Calculated properties

## monoclinic SrHgTe2 [C2/m, no. 12]
r²SCAN+rVV10 results
strongest infrared line: 190 cm⁻¹
strength of the strongest infrared line: 184 km/mol per formula unit
strength per volume of all the infrared lines: 3.75 km/mol per Å³
share of the strongest infrared line in the strength of all: 34 %
highest vibration at Γ, without the longitudinal shift: 190 cm⁻¹

## K2Ti2O5 [C2/m]
r²SCAN+rVV10 results
strongest infrared line: 478 cm⁻¹
strength of the strongest infrared line: 2257 km/mol per formula unit
strength per volume of all the infrared lines: 60.82 km/mol per Å³
highest vibration at Γ, without the longitudinal shift: 910 cm⁻¹

## cubic perovskite CsCdF3 [Pm-3m]
r2SCAN results
strongest infrared line: 149 cm⁻¹
strength of the strongest infrared line: 510 km/mol per formula unit
strength per volume of all the infrared lines: 10.86 km/mol per Å³
share of the strongest infrared line in the strength of all: 52 %
highest vibration at Γ, without the longitudinal shift: 374 cm⁻¹

## monoclinic LiMnCrO3 [C2, no. 5]
PBEsol+U results
strongest infrared line: 441 cm⁻¹
strength of the strongest infrared line: 760 km/mol per formula unit
strength per volume of all the infrared lines: 72.38 km/mol per Å³
share of the strongest infrared line in the strength of all: 18 %
highest vibration at Γ, without the longitudinal shift: 548 cm⁻¹

## trigonal LiScS2 [P3m1, no. 156]
r2SCAN results
strongest infrared line: 243 cm⁻¹
strength of the strongest infrared line: 1344 km/mol per formula unit
strength per volume of all the infrared lines: 31.55 km/mol per Å³
share of the strongest infrared line in the strength of all: 54 %
highest vibration at Γ, without the longitudinal shift: 413 cm⁻¹

## tetragonal SrS·2H2O [P4mm, no. 99]
r²SCAN+rVV10 results
strongest infrared line: 3047 cm⁻¹
strength of the strongest infrared line: 5980 km/mol per formula unit
strength per volume of all the infrared lines: 128.92 km/mol per Å³
share of the strongest infrared line in the strength of all: 52 %
highest vibration at Γ, without the longitudinal shift: 3238 cm⁻¹